Simulation summary

Crystal; Symmetry; Method; Result
Ta4InSnC2; Amm2, No. 38; r2SCAN; unit cell volume (16 atoms) 249.3 Å³
PrAu2Si2; I4/mmm, No. 139; r2SCAN; "unit cell volume 192.0 Å³; number of atoms in the cell 10; volume per atom 19.20 Å³"
LuBe2B2C; I4/mmm, No. 139; r2SCAN; "unit cell volume (Z = 2) 119.5 Å³; volume per atom 9.960 Å³"
ZnGa2SeTe3; P1; HSE06; "unit cell volume 204.7 Å³; number of formula units Z 1"